{"compound": "Pb2ZnS3", "space_group": "No. 12", "method": "PBEsol", "unit cell volume [Å³]": 271.8, "number of atoms in the cell": 12}